{"compound": "AcPm2Te6Tl3", "space_group": "No. 12", "method": "r²SCAN+rVV10 shifted to the HSE06 gap", "long-wavelength limit of the optical refractive index n_∞": 2.93, "high-frequency dielectric constant ε_∞": 8.60, "index of refraction at 589 nm": 3.40, "long-wavelength Δn": 0.020, "birefringence Δn at 589 nm": 0.021, "direct absorption edge (α = 1 μm⁻¹) [eV]": 2.29}
{"compound": "strontiohurlbutite (Be2O8P2Sr)", "method": "r²SCAN shifted to the HSE06 gap", "long-wavelength limit of the optical refractive index n_∞": 1.59, "high-frequency dielectric constant ε_∞": 2.52, "index of refraction at 589 nm": 1.60, "long-wavelength Δn": 0.008, "birefringence Δn at 589 nm": 0.009, "V-number": 90}
{"compound": "C19H12O2S2", "space_group": "No. 15", "method": "r²SCAN+rVV10 shifted to the HSE06 gap", "long-wavelength limit of the optical refractive index n_∞": 1.98, "high-frequency dielectric constant ε_∞": 3.93, "index of refraction at 589 nm": 2.09, "long-wavelength Δn": 0.441, "birefringence Δn at 589 nm": 0.550, "V-number": 11}
{"compound": "ClO4PSn2", "space_group": "No. 40", "method": "r²SCAN shifted to the HSE06 gap", "long-wavelength limit of the optical refractive index n_∞": 2.02, "high-frequency dielectric constant ε_∞": 4.07, "index of refraction at 589 nm": 2.09, "long-wavelength Δn": 0.099, "birefringence Δn at 589 nm": 0.130, "V-number": 18}
{"compound": "O13Pb4Ta2Zr2", "space_group": "No. 1", "method": "r²SCAN shifted to the HSE06 gap", "long-wavelength limit of the optical refractive index n_∞": 2.27, "high-frequency dielectric constant ε_∞": 5.13, "index of refraction at 589 nm": 2.35, "long-wavelength Δn": 0.027, "birefringence Δn at 589 nm": 0.036, "V-number": 20}
{"compound": "C4H6N10", "space_group": "No. 14", "method": "r²SCAN+rVV10 shifted to the HSE06 gap", "long-wavelength limit of the optical refractive index n_∞": 2.09, "high-frequency dielectric constant ε_∞": 4.38, "index of refraction at 589 nm": 2.63, "long-wavelength Δn": 0.801, "birefringence Δn at 589 nm": 1.467, "direct absorption edge (α = 1 μm⁻¹) [eV]": 2.31}
{"compound": "Sc4Np4O11", "space_group": "Pm", "method": "r²SCAN shifted to the HSE06 gap", "long-wavelength limit of the optical refractive index n_∞": 2.64, "high-frequency dielectric constant ε_∞": 6.95, "index of refraction at 589 nm": 2.72, "long-wavelength Δn": 0.237, "birefringence Δn at 589 nm": 0.410, "direct absorption edge (α = 1 μm⁻¹) [eV]": 1.21}
{"compound": "Br4Cl2ThTl2", "space_group": "No. 12", "method": "r²SCAN+rVV10 shifted to the HSE06 gap", "long-wavelength limit of the optical refractive index n_∞": 2.00, "high-frequency dielectric constant ε_∞": 4.00, "index of refraction at 589 nm": 2.06, "long-wavelength Δn": 0.045, "birefringence Δn at 589 nm": 0.051, "V-number": 22}
{"compound": "AgF6SrTl", "space_group": "No. 102", "method": "r²SCAN shifted to the HSE06 gap", "long-wavelength limit of the optical refractive index n_∞": 1.57, "high-frequency dielectric constant ε_∞": 2.46, "index of refraction at 589 nm": 1.60, "long-wavelength Δn": 0.010, "birefringence Δn at 589 nm": 0.001, "V-number": 17}
{"compound": "CaN4P2", "space_group": "No. 9", "method": "r²SCAN shifted to the HSE06 gap", "long-wavelength limit of the optical refractive index n_∞": 2.01, "high-frequency dielectric constant ε_∞": 4.03, "index of refraction at 589 nm": 2.04, "long-wavelength Δn": 0.068, "birefringence Δn at 589 nm": 0.073, "V-number": 42}
{"compound": "C16H13NO3S2", "space_group": "No. 4", "method": "r²SCAN+rVV10 shifted to the HSE06 gap", "long-wavelength limit of the optical refractive index n_∞": 1.88, "high-frequency dielectric constant ε_∞": 3.53, "index of refraction at 589 nm": 1.96, "long-wavelength Δn": 0.125, "birefringence Δn at 589 nm": 0.182, "V-number": 13}
{"compound": "AlO4V", "space_group": "No. 30", "method": "r²SCAN shifted to the HSE06 gap", "long-wavelength limit of the optical refractive index n_∞": 2.42, "high-frequency dielectric constant ε_∞": 5.86, "index of refraction at 589 nm": 2.58, "long-wavelength Δn": 0.307, "birefringence Δn at 589 nm": 0.392, "V-number": 11}